Calculations on SrMgGa2 (Pnma) with r2SCAN meta-GGA yield a ρλ product along the least favorable axis of 43.1 ×10⁻¹⁶ Ω m².